Simulation summary

We ran PET-OMAD-S (machine-learned potential) on Zr2Ni (I4/mcm, No. 140) and found that its volume of the conventional unit cell (12 atoms) is 212.1 Å³.
When Y2Ni4AlGe3 (P-4m2) is calculated with SevenNet-0 (machine-learned potential), the cell volume (Z = 1) is 160.0 Å³ and the volume per atom is 16.00 Å³.
We ran DFT-PBEsol on CmS2 (P2_1/m, No. 11) and found that its conventional cell volume is 117.3 Å³ and its number of atoms in the cell is 6.
We ran DFT-r2SCAN on TaVSi4 (P2, No. 3) and found that its volume of the unit cell is 243.5 Å³, its number of formula units Z is 3 and its volume per atom is 13.53 Å³.
When LaCuGe (P6_3/mmc, No. 194) is calculated with DFT-PBEsol, the unit cell volume is 127.3 Å³ and the number of formula units Z is 2.
We ran DFT-r2SCAN on rock-salt RbCl and found that its volume of the unit cell (8 atoms) is 291.6 Å³.
We ran PET-OMat-S (machine-learned potential) on fcc Al and found that its unit cell volume (4 atoms) is 65.70 Å³.
We ran DFT-PBEsol on Ga6Se3S2 (C2/m, No. 12) and found that its cell volume (22 atoms) is 425.3 Å³.
We ran DFT-r2SCAN on Mg2SnGeP4 (I-4, No. 82) and found that its volume of the conventional unit cell is 376.3 Å³ and its number of formula units Z is 2.
We ran r2SCANh on Sr2SnGe3(PO4)6 (P-1) and found that its volume of the unit cell is 905.8 Å³ and its number of formula units Z is 2.
When IrCuGa2 (P4/mmm) is calculated with DFT-PBEsol, the unit cell volume is 53.80 Å³ and the number of atoms in the cell is 4.
We ran DFT-r2SCAN on YPt2Al2 (P4/nmm) and found that its cell volume V (10 atoms) is 181.7 Å³ and its volume per atom is 18.17 Å³.
We ran r2SCAN+SOC on Al4BNAs4 (R3m, No. 160) and found that its cell volume (hexagonal axes) is 549.6 Å³ and its number of formula units Z is 3.
We ran DFT-r2SCAN on GeSiO4 (Imm2, No. 44) and found that its unit cell volume is 450.1 Å³ and its number of formula units Z is 4.
When β-Mg2Si is calculated with vdW-DF-cx, the unit cell volume is 261.0 Å³, the number of atoms in the cell is 12 and the volume per atom is 21.75 Å³.
When argutite (GeO2) is calculated with PBEsol+D3(BJ), the unit cell volume (6 atoms) is 56.24 Å³.
When Na3AuO (Pm-3m, No. 221) is calculated with DFT-r2SCAN, the volume of the unit cell is 93.34 Å³, the number of atoms in the cell is 5 and the volume per atom is 18.67 Å³.
We ran optB88-vdW on CdI2-type NiO2 (remark: doubtful: it relaxed to a cell whose proportions differ from the given one's by over 8%) and found that its unit cell volume is 29.78 Å³ and its number of atoms in the cell is 3.
We ran SCAN+rVV10 on AgCuZnSiSe4 (I-4) and found that its conventional cell volume (Z = 2) is 354.9 Å³.
We ran DFT-r2SCAN on HfAg8 (I4/mmm, No. 139) and found that its unit-cell volume (18 atoms) is 319.1 Å³.
We ran DFT-r2SCAN on TiAl12 (Im-3) and found that its volume of the unit cell is 438.6 Å³ and its number of formula units Z is 2.
We ran MS2 on Zn3Ga (I4/mmm, No. 139) and found that its unit cell volume is 118.1 Å³ and its number of formula units Z is 2.
We ran r2SCAN+D3(BJ) on VSe2N3Cl2 (P-1, No. 2) and found that its cell volume V is 307.5 Å³ and its number of formula units Z is 2.
When Al2SiCN2 (R3m, No. 160) is calculated with DFT-r2SCAN, the volume of the conventional unit cell (hexagonal axes) is 374.0 Å³, the number of atoms in the cell is 36 and the volume per atom is 10.39 Å³.